We ran Boltzmann equation in PET-OMat, on a structure that the potential relaxed and DFT didn't on MgNiMnO4 in Imma (temperature: 300) and found that its share of the lattice thermal conductivity that is tunnelling between modes at 300 K by the Boltzmann equation in a learned potential is 3.65 %, its share of the heat-carrying phonons' scattering that is by four-phonon collisions at 300 K by the Boltzmann equation in a learned potential is 4.5 %, its free path beyond which half of the heat is carried at 300 K by the Boltzmann equation in a learned potential is 32.6 nm, its lattice thermal conductivity along a at 300 K by the Boltzmann equation in a learned potential is 14.52 W/(m K), its lattice thermal conductivity along b at 300 K by the Boltzmann equation in a learned potential is 9.35 W/(m K) and its lattice thermal conductivity along c at 300 K by the Boltzmann equation in a learned potential is 9.68 W/(m K). We ran Boltzmann equation in PET-MAD, on a structure that the potential relaxed and DFT didn't on Mg2GeSiN4 in Pc (temperature: 300) and found that its share of the lattice thermal conductivity that is tunnelling between modes at 300 K by the Boltzmann equation in a learned potential is 0.39 %, its share of the heat-carrying phonons' scattering that is by four-phonon collisions at 300 K by the Boltzmann equation in a learned potential is 1.6 %, its free path beyond which half of the heat is carried at 300 K by the Boltzmann equation in a learned potential is 214.5 nm, its lattice thermal conductivity along a at 300 K by the Boltzmann equation in a learned potential is 50.15 W/(m K), its lattice thermal conductivity along b at 300 K by the Boltzmann equation in a learned potential is 49.49 W/(m K) and its lattice thermal conductivity along c at 300 K by the Boltzmann equation in a learned potential is 50.32 W/(m K).